First-principles data

Calculations on In4Si3GeO14 [Pm, #6] with PBEsol yield a lowest zone-centre optic mode frequency (negative when imaginary) of 57.27 cm⁻¹, an average ε∞ of 3.814 and an isotropically averaged refractive index n(λ → ∞) of 1.953.
With EAM (force field), we obtain for niobium [Fddd, #70] (-0.75% biaxial strain in the (010) plane) a lowest zone-centre optic mode frequency (negative when imaginary) of 111.2 cm⁻¹.
With r2SCAN, we obtain for Sr2HfO4 [Pbam] (+3% biaxial strain in the (001) plane) a lowest zone-centre optic mode frequency (negative when imaginary) of 58.78 cm⁻¹.
With PET-OMAD-S (machine-learned potential), we obtain for Zn8Se3Te5 [P3m1, #156] a lowest zone-centre optic mode frequency (negative when imaginary) of 21.38 cm⁻¹, a mean κ_lat (T = 300 K) of 8.494 W m⁻¹ K⁻¹, a phonon thermal conductivity κph in the plane normal to c at 300 K of 9.275 W m⁻¹ K⁻¹, a lattice thermal conductivity in the c direction at 300 K of 6.931 W m⁻¹ K⁻¹ and a lattice thermal conductivity (κxx + κyy + κzz)/3 at 300 K with one isotope per element of 8.784 W m⁻¹ K⁻¹.
With PBEsol, we obtain for Li3TaO4 [C2/m] (+2% biaxial strain in the (001) plane) (remark: doubtful: two programs disagree under PBEsol) a lowest zone-centre optic mode frequency (negative when imaginary) of 71.22 cm⁻¹.
Calculations on LiBaSH [P4/nmm, #129] with PBEsol yield a lowest zone-centre optic mode frequency (negative when imaginary) of 51.18 cm⁻¹, an average ε∞ of 4.993, an isotropically averaged refractive index n(λ → ∞) of 2.235 and a birefringence (ne − no) of -0.037.
Calculations on Rb2PdTeSe [Imm2, #44] with LDA yield a lowest zone-centre optic mode frequency (negative when imaginary) of 46.30 cm⁻¹.
With PBEsol, we obtain for MgZnO2 [I41/amd, #141] (at 7.5 GPa) a lowest zone-centre optic mode frequency (negative when imaginary) of 162.5 cm⁻¹, a mean κ_lat (T = 300 K) of 20.64 W m⁻¹ K⁻¹, a phonon thermal conductivity κph in the plane normal to c at 300 K of 21.19 W m⁻¹ K⁻¹, a lattice thermal conductivity in the c direction at 300 K of 19.53 W m⁻¹ K⁻¹ and a lattice thermal conductivity (κxx + κyy + κzz)/3 at 300 K with one isotope per element of 20.99 W m⁻¹ K⁻¹.
Calculations on In6P4SbAs [Cm] (-1.5% biaxial strain in the (010) plane) with r2SCAN yield a lowest zone-centre optic mode frequency (negative when imaginary) of 33.92 cm⁻¹.
With PBEsol, we obtain for Mg3HgS4 [P-43m] (at 1 GPa) a lowest zone-centre optic mode frequency (negative when imaginary) of 51.66 cm⁻¹, a mean κ_lat (T = 300 K) of 4.739 W m⁻¹ K⁻¹ and a lattice thermal conductivity (κxx + κyy + κzz)/3 at 300 K with one isotope per element of 4.816 W m⁻¹ K⁻¹.
Calculations on RbSnH [Ama2, #40] (on the lattice of KSnH) with HSE06 yield a lowest zone-centre optic mode frequency (negative when imaginary) of 39.96 cm⁻¹.
Calculations on Ti2RuAl5 [Cmmm] with PET-MAD-S 1.6 (machine-learned potential) yield a lowest zone-centre optic mode frequency (negative when imaginary) of 113.6 cm⁻¹.
Calculations on Ta3W2Nb [P4/mmm, #123] with r2SCAN yield a lowest zone-centre optic mode frequency (negative when imaginary) of 62.02 cm⁻¹.
Calculations on wurtzite boron phosphide (+0.75% biaxial strain in the (11-20) plane) with HSE06 yield a lowest zone-centre optic mode frequency (negative when imaginary) of 224.2 cm⁻¹.
With PBEsol, we obtain for GaAl3BP5 [R3m, #160] (on the lattice of GaAl3BAs5) a lowest zone-centre optic mode frequency (negative when imaginary) of 67.93 cm⁻¹.
Calculations on Sc2TiGeC [P4/mmm, #123] with HSE06 yield a lowest zone-centre optic mode frequency (negative when imaginary) of 99.92 cm⁻¹.
With r2SCAN, we obtain for CdZn2SeTeS [Cm, #8] a lowest zone-centre optic mode frequency (negative when imaginary) of 29.87 cm⁻¹.
Calculations on Al4AsSb3 [Pmm2, #25] with PET-OMat-S (machine-learned potential) yield a lowest zone-centre optic mode frequency (negative when imaginary) of 59.36 cm⁻¹, a mean κ_lat (T = 300 K) of 27.61 W m⁻¹ K⁻¹ and a lattice thermal conductivity (κxx + κyy + κzz)/3 at 300 K with one isotope per element of 28.09 W m⁻¹ K⁻¹.
Calculations on Na2NiO2 [P-3m1, #164] with vdW-DF yield a lowest zone-centre optic mode frequency (negative when imaginary) of 100.1 cm⁻¹.
With PBEsol, we obtain for Ba2SH2 [P-3m1, #164] (at 1.5 GPa) a lowest zone-centre optic mode frequency (negative when imaginary) of 76.05 cm⁻¹, an average ε∞ of 4.494, an isotropically averaged refractive index n(λ → ∞) of 2.120 and a birefringence (ne − no) of 0.015.
With HSE06, we obtain for inverse perovskite Ca3SnO (+2.25% biaxial strain in the (110) plane, other dimensions held) a lowest zone-centre optic mode frequency (negative when imaginary) of 98.93 cm⁻¹.
Calculations on Mg4Zn2S4TeSe [Cm] (+1.5% shear strain between [001] and [010]) with PBEsol yield a lowest zone-centre optic mode frequency (negative when imaginary) of 56.95 cm⁻¹.
With r2SCAN, we obtain for Mg2CoSn [P63/mmc, #194] (+1% uniaxial strain along [11-20]) a lowest zone-centre optic mode frequency (negative when imaginary) of 82.09 cm⁻¹.
With PBEsol, we obtain for CrMnCoSi [F-43m, #216] (remark: doubtful) a lowest zone-centre optic mode frequency (negative when imaginary) of 254.0 cm⁻¹.
With r2SCAN, we obtain for K2AcLuSe4 [P2/m, #10] a lowest zone-centre optic mode frequency (negative when imaginary) of 54.74 cm⁻¹, an average ε∞ of 4.765 and an isotropically averaged refractive index n(λ → ∞) of 2.183.
Calculations on B19 TiPd (+3.38% shear strain between [001] and [100]) with SevenNet-l3i5 (machine-learned potential) yield a lowest zone-centre optic mode frequency (negative when imaginary) of 68.16 cm⁻¹.
Calculations on NbZn2Mg [P4/mmm, #123] with SevenNet-l3i5 (machine-learned potential) yield a lowest zone-centre optic mode frequency (negative when imaginary) of 113.8 cm⁻¹.
Calculations on RaPdBr6 [R-3m, #166] with r2SCAN yield a lowest zone-centre optic mode frequency (negative when imaginary) of -30.63 cm⁻¹.
With PBEsol, we obtain for CsAgMgTe2 [I-4m2, #119] a lowest zone-centre optic mode frequency (negative when imaginary) of 44.90 cm⁻¹, an average ε∞ of 6.360, an isotropically averaged refractive index n(λ → ∞) of 2.522 and a birefringence (ne − no) of -0.151.
Calculations on Zn2GaPN4 [I-4, #82] with PET-OMAD-S (machine-learned potential) yield a lowest zone-centre optic mode frequency (negative when imaginary) of 161.4 cm⁻¹.
Calculations on Ag2PbGeS2Se2 [C2] with PBEsol yield a lowest zone-centre optic mode frequency (negative when imaginary) of 30.01 cm⁻¹.
With PBEsol, we obtain for Lu3NbN4 [Cmmm, #65] a lowest zone-centre optic mode frequency (negative when imaginary) of 114.3 cm⁻¹.